DFT results

formula; symmetry; theory; net moment [μB per atom]
F6FeSc; R-3; LDA; 0.62